A H interstitial in GeO$_{16}$Sn$_{7}$ (Immm) was studied in HSE06, where its (0/+) charge transition level above the VBM equals 2.81 eV and its (0/+) charge transition level below the CBM equals 0.02 eV. Within r2SCAN with HSE06 band edges, an Al monovacancy in Al$_{2}$As$_{4}$Ca$_{3}$ (C2/c) (remark: further charges may be stable) is found to have a (-/+) charge transition level above the VBM of 0.13 eV, a (-/+) charge transition level below the CBM of 1.60 eV, a (2-/-) charge transition level above the VBM of 0.59 eV, a (2-/-) charge transition level below the CBM of 1.14 eV, a (3-/2-) charge transition level above the VBM of 0.77 eV and a (3-/2-) charge transition level below the CBM of 0.96 eV.